Within r²SCAN, triclinic CdSnGeAsP (P1, triclinic) (300 K) is found to have a lattice thermal conductivity along the a axis within a single 100 nm grain of 2.2 W/mK, a b-axis lattice thermal conductivity of a single 100 nm grain of 2.0 W/mK and an intragranular κ_lat along the c axis (grain size 100 nm) of 1.4 W/mK.
the ZrSiSe/monolayer α-In2Se3 (octahedral In down) junction was studied in r2SCAN+rVV10, where its work of adhesion W_adh for rigid separation equals 0.305 J/m2, its equilibrium interlayer distance deq equals 3.19 Å, its contact work function equals 4.87 eV and its change in E_vac after adding the 2D layer equals -0.908 eV.
monoclinic Na3Sm2TmS6 (C2/m, monoclinic) was studied in HSE06 (remark: 4f levels left out), where its calculated smallest valence-to-conduction band separation at the same k-point equals 3.51 eV.
Within PBEsol+DMFT, hexagonal LaCo3Cu2 (P6/mmm, hexagonal) is found to have a largest screened d-shell local moment in the paramagnetic phase of 0.969 μB, a largest instantaneous d-electron local moment of 1.641 μB and a quasiparticle mass enhancement of 3.261.
Within r²SCAN, tetragonal Ca3SnS4 (P4/mmm, tetragonal) is found to have a B/G of 1.61, a longitudinal speed of sound of 5.85 km s⁻¹, a vt of 3.42 km s⁻¹, a vm of 3.79 km s⁻¹, a TD of 393 K and a minimum lattice thermal conductivity of 0.86 W/mK.
orthorhombic FrAuS (Cmcm, orthorhombic) was studied in PET-MAD-S 1.6+D3(BJ) (machine-learned potential) (remark: doubtful: it relaxed to a cell whose proportions differ from the given one's by over 8%), where its bulk modulus B0 equals 15 GPa.
Within r²SCAN, tetragonal RhPd9Pt2 (P4/mmm, tetragonal) is found to have a 11 component of the elastic stiffness tensor in Voigt notation of 251 GPa, a 12 component of the elastic stiffness tensor in Voigt notation of 177 GPa, a 13 component of the elastic stiffness tensor in Voigt notation of 172 GPa, a 33 component of the elastic stiffness tensor in Voigt notation of 251 GPa, a 44 component of the elastic stiffness tensor in Voigt notation of 91.1 GPa and a 66 component of the elastic stiffness tensor in Voigt notation of 96.2 GPa.
Within r²SCAN, rhombohedral UAs (R-3m, rhombohedral) is found to have a band center ε_4p − EF of occupied As states of -2.69 eV.
cubic BiTi4S8 (F-43m, cubic) was studied in r²SCAN, where its total DOS at the Fermi energy calculated with SOC equals 0.48 per eV per atom.
Within r2SCAN with HSE06 band edges, a Sn antisite on the Ti site in monoclinic TiSn9O20 (C2/m, monoclinic) (at the chemical potential limit most favorable to the defect) (remark: Its formation energy is below zero at every Fermi level, so either the crystal takes up this defect in bulk, or a competing phase that would limit it isn't listed) is found to have a defect formation energy at the valence band maximum (q = 0) of -0.29 eV.
cubic TiAgCo4 (F-43m, cubic) was studied in r²SCAN (remark: doubtful), where its average volume per atom equals 12.7 Å³ per atom.
CsCl-type TiFe (u: 1.0, j: 0.2, double counting: fixed, bands: r2scan, kelvin: 600) was studied in r2SCAN+DMFT at 600 K with U = 1 eV, J = 0.2 eV and a fixed double counting, where its magnetic-ion character at the poorer band edge in DMFT, set to 0 if gapless or if a wide band determines the gap equals 0.00 %.